DFT results

According to r2SCAN+rVV10, trigonal In2 Mg2 Se5 (space group P-3m1) has an exfoliation energy of 15.9 meV/Å^2, a layer exfoliation energy (ΔE_exf) of 25 meV atom⁻¹, a monolayer E_vac − E_VBM of 5.51 eV, an E_vac − E_CBM (monolayer) of 4.13 eV and a monolayer thickness excluding van der Waals radii of 13.28 angstrom.
According to r2SCAN+rVV10, monoclinic Se4 Ta1 Ti1 (space group P2/m) has an exfoliation energy of 20.6 meV/Å^2, a layer exfoliation energy (ΔE_exf) of 73 meV atom⁻¹, an interlayer binding energy for an energetically more favourable stacking of 22.7 meV/Å^2, a Fermi-level DOS of the isolated layer of 0.37 per eV per atom and a single-layer work function Φ of 5.07 eV.
According to r2SCAN+rVV10, orthorhombic Au2 Na1 P1 Se4 (space group I222) has an exfoliation energy of 22.3 meV/Å^2, a layer exfoliation energy (ΔE_exf) of 126 meV atom⁻¹ and a monolayer E_vac − E_VBM of 5.75 eV.
At the r2SCAN+rVV10 level, monoclinic Cr1 Se1 Te1 (space group C2/m) shows an exfoliation energy of 21.8 meV/Å^2, a layer exfoliation energy (ΔE_exf) of 82 meV atom⁻¹, an interlayer binding energy for an energetically more favourable stacking of 25.8 meV/Å^2, a Fermi-level DOS of the isolated layer of 0.51 per eV per atom and a single-layer work function Φ of 5.66 eV.
At the r2SCAN+rVV10 level, rhombohedral Se1 Te2 Y2 (space group R-3m) shows an exfoliation energy of 16.8 meV/Å^2, a monolayer ionization potential of 6.171 eV, an areal magnetization of an isolated monolayer of 0 μB per nm², a calculated offset of the lowest direct gap above the band gap Eg in a free-standing single layer of 0.65 eV and a calculated bulk-to-monolayer band-gap widening of 0.23 eV.
At the r2SCAN+rVV10 level, monoclinic C1 O1 Y4 (space group P2/m) shows an exfoliation energy of 138.3 meV/Å^2, a layer exfoliation energy (ΔE_exf) of 501 meV atom⁻¹, a Fermi-level DOS of the isolated layer of 0.38 per eV per atom, a single-layer work function Φ of 3.73 eV and a monolayer thickness excluding van der Waals radii of 2.77 angstrom.
At the r2SCAN+rVV10 level, trigonal Br7 Nb3 S1 (space group P3m1) shows an exfoliation energy of 18.0 meV/Å^2, a layer exfoliation energy (ΔE_exf) of 72 meV atom⁻¹, a vacuum level shift ΔE_vac across the layer of 0.92 eV, a monolayer thickness excluding van der Waals radii of 3.44 angstrom and a single-layer strain on separation from the parent crystal of 0.0 %.
According to r2SCAN+rVV10, tetragonal Br2 Ca2 O2 Zn1 (space group I4/mmm) has an exfoliation energy of 18.6 meV/Å^2, a layer exfoliation energy (ΔE_exf) of 42 meV atom⁻¹, a monolayer E_vac − E_VBM of 4.78 eV and an E_vac − E_CBM (monolayer) of 2.17 eV.
According to r2SCAN+rVV10, Fe2TiTe3 (space group P21/m) has an exfoliation energy of 20.3 meV/Å^2, a layer exfoliation energy (ΔE_exf) of 71 meV atom⁻¹, a Fermi-level DOS of the isolated layer of 0.20 per eV per atom, a single-layer work function Φ of 4.63 eV and a monolayer thickness excluding van der Waals radii of 3.79 angstrom.
According to r2SCAN+rVV10, monoclinic C12H8CuN4O2 (space group P2_1) has an exfoliation energy of 12.1 meV/Å^2, a layer exfoliation energy (ΔE_exf) of 16 meV atom⁻¹, a monolayer E_vac − E_VBM of 5.20 eV, an E_vac − E_CBM (monolayer) of 3.82 eV and a net moment μ_net of the free-standing layer of 1 μB per formula unit.